| Formula | Space group | Theory | Remark | Magnetic moment [μB per formula unit] |
|---|---|---|---|---|
| Na2PdSe2 | Immm | r²SCAN | - | 0.00 |
| CeScBr5 | P21/m | r²SCAN+rVV10 | - | 2.00 |
| CaO (burnt lime) | P63/mmc | r²SCAN | - | 0.00 |
| KNaSiF6 (sodium potassium fluorosilicate) | P4/nmm | r²SCAN | - | 0.00 |
| BaInGeF | P4/nmm | HSE | - | 0.00 |
| Co2Ge3Se3 | R-3 | r²SCAN+rVV10 | - | 0.00 |
| Mg3HgAl4Se10 | C2 | r²SCAN | - | 0.00 |
| Li5Yb2Bi2As | I4mm | r²SCAN+rVV10 | - | 0.00 |
| Mn2AlIn | P4/mmm | GGA-PBEsol | another spin order may be lower | 5.11 |
| HgMn2GeO6 | R3 | r²SCAN | another spin order may be lower | 2.0 |
| Ba3Dy4O9 | R-3c | r²SCAN | 4f moments left out | 0.00 |
| BeVS3 | Cmc21 | r²SCAN | the magnetic order is undecided | 1.0 |
| Y7Cu16GaO32 | P2 | HSE | - | 0.00 |
| BeZrTa2N4 | P2/m | r²SCAN | - | 0.00 |
| FeIrGa | P-62m | HSE | - | 3.71 |
| AuCrF7 | P1 | r²SCAN+U+rVV10 | - | 0.00 |